DFT results

InNi6Sb [Pmm2, orthorhombic]
functional: r2SCAN
Ni-3d N(EF) per eV per Ni atom: 0.65
In-5s N(EF) per eV per In atom: 0.038
In-5p N(EF) per eV per In atom: 0.21
Sb-5s N(EF) per eV per Sb atom: 0.046
Sb-5p N(EF) per eV per Sb atom: 0.26